Calculated properties

Compound & Symmetry & Case & Method & Result \\
\hline
KAlTe2 & I4/mcm & - & r2SCAN & lowest optical-branch frequency at the BZ center (negative for an imaginary mode) 59.33 1/cm; lattice thermal conductivity (κxx + κyy + κzz)/3 at 300 K 1.916 W/mK; phonon thermal conductivity perpendicular to the c-axis at 300 K 0.840 W/mK; κL,c(300 K) 4.069 W/mK; lattice thermal conductivity (κxx + κyy + κzz)/3 at 300 K with one isotope per element 1.939 W/mK \\
Zr2Ag3 & P4/nmm & (100) in-plane biaxial strain of -2% & r2SCAN & lowest optical-branch frequency at the BZ center (negative for an imaginary mode) 52.10 1/cm \\
KLuO2 & P63/mmc & - & PET-OMAD-S (machine-learned potential) & lowest optical-branch frequency at the BZ center (negative for an imaginary mode) 45.66 1/cm \\
rutile SnO2 & P42/mnm & (100) in-plane biaxial strain of -1.2% & HSE06 & lowest optical-branch frequency at the BZ center (negative for an imaginary mode) 124.6 1/cm \\
Mg2AgInSe4 & I-42m & +1.5% biaxial strain in the (100) plane & PET-OMat-S (machine-learned potential) & lowest optical-branch frequency at the BZ center (negative for an imaginary mode) 43.95 1/cm \\
MgTa2C & R-3m & - & PET-OMAD-S (machine-learned potential) & lowest optical-branch frequency at the BZ center (negative for an imaginary mode) 132.1 1/cm \\
HfAu2 & P6/mmm & - & PET-OMat-S (machine-learned potential) & lowest optical-branch frequency at the BZ center (negative for an imaginary mode) 44.32 1/cm \\
Ti4NiPd & P4/mmm & - & r2SCAN & lowest optical-branch frequency at the BZ center (negative for an imaginary mode) 110.4 1/cm \\
InGa3P3Sb & Pm & shear strain of +2.25% between the [010] and [100] directions & HSE06 & lowest optical-branch frequency at the BZ center (negative for an imaginary mode) 50.73 1/cm \\
Sr5MgO6 & C2/m & (100) in-plane biaxial strain of +1% & PBEsol & lowest optical-branch frequency at the BZ center (negative for an imaginary mode) -91.69 1/cm; mean electronic dielectric constant ε∞ 3.883; long-wavelength refractive index n∞ averaged over polarisation directions 1.970 \\
Ca2MnO3 & Immm & - & CHGNet 0.3.0 (machine-learned potential) & lowest optical-branch frequency at the BZ center (negative for an imaginary mode) -82.17 1/cm \\
Ti3Cr2 & R-3m & - & PBEsol & lowest optical-branch frequency at the BZ center (negative for an imaginary mode) 171.0 1/cm \\
YTi2Ru3 & P4/mmm & - & PET-OMat-S (machine-learned potential) & lowest optical-branch frequency at the BZ center (negative for an imaginary mode) 85.70 1/cm \\
YHf2TaO8 & I-4m2 & in the unit cell of YGe2TaO8 & PBEsol & lowest optical-branch frequency at the BZ center (negative for an imaginary mode) -156.8 1/cm; mean electronic dielectric constant ε∞ 4.879; long-wavelength refractive index n∞ averaged over polarisation directions 2.209; linear birefringence (e-ray index minus o-ray index) 0.117 \\
Pb4Ga4GeS12 & P-421c & - & r2SCAN & lowest optical-branch frequency at the BZ center (negative for an imaginary mode) 28.96 1/cm \\
Ca2CuO2I & R-3m & - & r2SCAN & lowest optical-branch frequency at the BZ center (negative for an imaginary mode) 68.76 1/cm; lattice thermal conductivity (κxx + κyy + κzz)/3 at 300 K 5.472 W/mK; phonon thermal conductivity perpendicular to the c-axis at 300 K 6.273 W/mK; κL,c(300 K) 3.870 W/mK; lattice thermal conductivity (κxx + κyy + κzz)/3 at 300 K with one isotope per element 5.524 W/mK \\
Rb2NaInF6 & I4/m & - & PBEsol & lowest optical-branch frequency at the BZ center (negative for an imaginary mode) 17.71 1/cm \\
AuCuIn4 & P4/mmm & (110)-plane biaxial strain: +1%, cell clamped out of plane & PBEsol & lowest optical-branch frequency at the BZ center (negative for an imaginary mode) 64.80 1/cm \\
ScZr2MgN & P4/mmm & in the unit cell of ScZr2ZnN & PBEsol & lowest optical-branch frequency at the BZ center (negative for an imaginary mode) 189.5 1/cm \\
K4Na2PAs & P-6m2 & - & HISS & lowest optical-branch frequency at the BZ center (negative for an imaginary mode) 62.17 1/cm \\
RbKZnS & F-43m & - & SevenNet-0 (machine-learned potential) & lowest optical-branch frequency at the BZ center (negative for an imaginary mode) -55.41 1/cm \\
InSbS2 & P4/mmm & - & PBEsol & lowest optical-branch frequency at the BZ center (negative for an imaginary mode) 49.51 1/cm \\
BeAuVO4 & I-4 & - & r2SCAN+D3(BJ) & lowest optical-branch frequency at the BZ center (negative for an imaginary mode) -67.68 1/cm \\
CePdSi & P63/mmc & - & SevenNet-0 (machine-learned potential) & lowest optical-branch frequency at the BZ center (negative for an imaginary mode) 44.22 1/cm \\